Simulation summary

Compound	Symmetry	lab value	Method	Remark	E_form [eV/atom]
InKCl4	Pnna, #52	-	r²SCAN+rVV10	-	-1.7
Y4AsS3	I4/mmm, #139	-	r²SCAN	-	-2.2
Cu2YCaO4	I4/mmm, #139	-	r²SCAN	-	-2.2
FeMnTaGe	F-43m, #216	-	r²SCAN	-	-0.1
Ga4HgP4S	R3m, #160	-	PET-OMAD-S (machine-learned potential)	-	-0.4
ReNaBr6	C2/m, #12	-	r²SCAN+rVV10	-	-0.7
Pd3CaGe2	C2/m, #12	-	r²SCAN	-	-0.7
α-Cd3P2	P42/nmc, #137	formation enthalpy -0.208 eV/atom	r²SCAN+rVV10	-	-0.1
Ge3MoN3	P-3m1	-	r²SCAN	-	-0.2
Ga5N2P3	Imm2, #44	-	r²SCAN+SOC	doubtful: it includes the strain energy of another functional's geometry	-0.4
Ga3IrHf2	R-3m, #166	-	PBEsol	-	-0.6
RuV2Si6	Fddd, #70	-	r²SCAN	-	-0.5
AlPd5P	P4/mmm, #123	-	r²SCAN	-	-0.7
AuFeSr2P2	P-6m2, #187	-	HSE06	not the ground state; doubtful	-0.8
ZnAg6Mg5	Immm, #71	-	r²SCAN	-	-0.2
CaSrSi3	Cmcm, #63	-	r²SCAN	-	-0.5